DFT results

crystal; symmetry; theory; remark; result
LuBiSi2O7; C2; DFT (PBEsol); -; "volume of the unit cell 290.4 Å³; number of formula units Z 2"
InTe2; P-3m1; DFT (PBEsol); -; "unit cell volume 88.10 Å³; number of atoms in the cell 3"
C28H18N4O4S4; P-1; r²SCAN+rVV10; -; "cell volume 618.9 Å³; number of atoms in the cell 58; volume per atom 10.67 Å³"
fcc YH2; -; r2SCAN meta-GGA; -; "cell volume 140.8 Å³; number of formula units Z 4; volume per atom 11.73 Å³"
W2NbCrN4; P3m1; r2SCAN meta-GGA; -; "volume of the conventional unit cell 156.9 Å³; number of formula units Z 2"
CsPO3; P21/c; r²SCAN+rVV10; -; conventional cell volume (20 atoms) 360.6 Å³
Ta2WReS8; Pmm2; PBE+D3(BJ); -; "cell volume 214.1 Å³; number of formula units Z 1; volume per atom 17.85 Å³"
B2Ga4As3Sb3; P3m1; PET-OMat-S+D3(BJ) (machine-learned potential); -; cell volume V (Z = 1) 269.7 Å³
Bi6O8S; R-3; r2SCAN meta-GGA; -; "unit cell volume (hexagonal axes) 841.1 Å³; number of atoms in the cell 45; volume per atom 18.69 Å³"
CaCdPb; P-62m; MACE-MPA-0 (machine-learned potential); -; unit cell volume (Z = 3) 254.7 Å³
MoIr5; C2/m; r²SCAN+D3(BJ)-ATM; -; "unit cell volume (Z = 2) 171.5 Å³; volume per atom 14.29 Å³"
InAlN2; Cm; DFT (PBEsol); -; "unit cell volume 205.0 Å³; number of formula units Z 4"
MoP; P-6m2; r2SCAN meta-GGA; -; "unit cell volume 28.84 Å³; number of formula units Z 1"
TiVC2; P63/mmc; r2SCAN meta-GGA; -; volume of the unit cell (Z = 2) 76.00 Å³
NaRhS2; P63/mmc; r²SCAN+rVV10; -; cell volume V (Z = 2) 141.9 Å³
Pd2CoSn4; C2/m; r2SCAN meta-GGA; -; "unit cell volume (Z = 2) 280.4 Å³; volume per atom 20.03 Å³"
rhombohedral AgBiSe2; -; r2SCAN meta-GGA; -; cell volume V (hexagonal axes, Z = 3) 298.0 Å³
NaFe5O8; P-3c1; r²SCAN+U; -; "unit cell volume 616.6 Å³; number of atoms in the cell 56; volume per atom 11.01 Å³"
CoNiPt2; Pmm2; DFT (PBEsol); -; "unit cell volume 154.5 Å³; number of formula units Z 3"
KRuO3; R-3; r2SCAN meta-GGA; -; "unit cell volume (hexagonal axes) 431.1 Å³; number of atoms in the cell 30"
Tl2Cd3Se4; C2/c; r²SCAN+rVV10; -; "unit cell volume 982.8 Å³; number of atoms in the cell 36"
WOF4; P-1; HSE06+D3; D3 may have made this false; "unit cell volume (Z = 4) 350.4 Å³; volume per atom 14.60 Å³"
Ta5NbC6; Pmmm; DFT (PBEsol); -; unit-cell volume (Z = 1) 131.7 Å³
MgWRh6; P4/mmm; r2SCAN meta-GGA; -; unit cell volume (Z = 1) 112.9 Å³